Computed values

1. Pb3SnSe3Te (space group Amm2), neutral Pb-on-Sn antisite, 32-atom cell: HSE06 calculated widest gap in the density of states around EF 0.257 eV, calculated energy separation between the highest filled and lowest empty states 0.257 eV
2. PdCu2Ag (space group Cmmm): r2SCAN 400–700 nm absorption cross section per volume of a sphere in water in the small-particle limit 22 μm²/μm³, 700–1350 nm absorption cross section per volume of a sphere in water in the small-particle limit 4.4 μm²/μm³
3. Pd2In2Sn (space group Pmmn): r2SCAN Pd 4d PDOS at EF (states/eV/Pd atom) 0.15, In 5s PDOS at EF (states/eV/In atom) 0.058, In 5p PDOS at EF (states/eV/In atom) 0.26, Sn 5s PDOS at EF (states/eV/Sn atom) 0.053, Sn 5p PDOS at EF (states/eV/Sn atom) 0.33
4. half-Heusler ZrPtPb: r2SCAN with spin–orbit coupling spin-orbit split-off energy 0.61 eV, spin splitting of the valence band 0.00 meV, conduction-band spin splitting Δc 100 meV, linear spin-splitting coefficient of the conduction band 0.70 eV Å